First-principles data

* MgZrRhCu (F-43m): r²SCAN color coordinate L* 70, colour parameter a* 0.00, b* (CIELAB color) -10, chroma C* 11
* hexagonal GaMnPt (P6₃/mmc): r²SCAN color coordinate L* 77, colour parameter a* -3, b* (CIELAB color) 6, chroma C* 6
* MgIrCuAl (F-43m): r²SCAN color coordinate L* 80, colour parameter a* 7, b* (CIELAB color) 15, chroma C* 17
* Au₅In₄Pd₂ (P2/m): r²SCAN color coordinate L* 89, colour parameter a* 0.00, b* (CIELAB color) 8, chroma C* 8
* CuNi₃Sn₄Sr₂ (P4̄m2): r²SCAN color coordinate L* 75, colour parameter a* 3, b* (CIELAB color) 8, chroma C* 9
* B₆Ca₃Ir₈ (Fmmm): r²SCAN color coordinate L* 74, colour parameter a* 2, b* (CIELAB color) 4, chroma C* 4
* hexagonal yttrium disilicide: r²SCAN color coordinate L* 87, colour parameter a* 0.00, b* (CIELAB color) 4, chroma C* 4
* Pd₂PtSn₃Y₃ (P6̄2m): r²SCAN color coordinate L* 74, colour parameter a* 5, b* (CIELAB color) 1, chroma C* 5
* Dy2Rh3Si5 (Ibam): r²SCAN color coordinate L* 71, colour parameter a* 3, b* (CIELAB color) 2, chroma C* 4
* AuZr (P4/nmm): r²SCAN color coordinate L* 79, colour parameter a* -2, b* (CIELAB color) -2, chroma C* 3
* Fe₃RhSc₂ (P6₃/mmc): r²SCAN color coordinate L* 77, colour parameter a* 4, b* (CIELAB color) 1, chroma C* 4
* AuSbSn₂ (R3m): r²SCAN+rVV10 color coordinate L* 89, colour parameter a* 2, b* (CIELAB color) 1, chroma C* 3
* Ag₄Ga₂Sc₃ (C2/m): r²SCAN color coordinate L* 77, colour parameter a* 1, b* (CIELAB color) 7, chroma C* 7
* inverse perovskite Ca₃NTl: r²SCAN color coordinate L* 58, colour parameter a* -4, b* (CIELAB color) 17, chroma C* 18
* Zn₅Zr (P6/mmm): r²SCAN color coordinate L* 78, colour parameter a* -3, b* (CIELAB color) 8, chroma C* 9
* BaGa (R3̄m): r²SCAN+rVV10 color coordinate L* 73, colour parameter a* 4, b* (CIELAB color) 3, chroma C* 4
* IrMg₃Rh₂Sn₃ (P6̄2m): r²SCAN color coordinate L* 73, colour parameter a* 0.00, b* (CIELAB color) 8, chroma C* 8
* Ge₂Hf₂Rh (C2/m): r²SCAN color coordinate L* 77, colour parameter a* -2, b* (CIELAB color) 4, chroma C* 4
* AuTm (Cmcm): r²SCAN color coordinate L* 83, colour parameter a* 1, b* (CIELAB color) 4, chroma C* 4
* GaLa₂Rh₂ (Cmce): r²SCAN color coordinate L* 77, colour parameter a* 0.00, b* (CIELAB color) 0.00, chroma C* 1
* LaMgNiZn₂ (Imm2): r²SCAN color coordinate L* 83, colour parameter a* -2, b* (CIELAB color) 0.00, chroma C* 2
* BiIn₂IrLa (P4/mmm): r²SCAN+rVV10 color coordinate L* 78, colour parameter a* -1, b* (CIELAB color) 1, chroma C* 1
* Bi₃Zn₃Zr₁₀ (P6̄2m): r²SCAN color coordinate L* 77, colour parameter a* -1, b* (CIELAB color) 8, chroma C* 8
* ordered CaTa₀.₅Nb₀.₅N₂ (P2/m): r²SCAN color coordinate L* 58, colour parameter a* -13, b* (CIELAB color) -7, chroma C* 14